{"formula": "Mg2SrAs2", "sg": "P-3m1, No. 164", "xc": "HSE06 hybrid DFT", "calculated band gap [eV]": 2.0}
{"formula": "FePO4", "sg": "C2/c", "xc": "r2SCAN+U", "calculated band gap [eV]": 3.0}